DFT results

- Y<sub>2</sub>NiZn<sub>7</sub> in P-4m2, No. 115: r²SCAN CIELAB lightness 83, redness (a*) 1, b* coordinate in CIELAB colour space 14, C*<sub>ab</sub> 14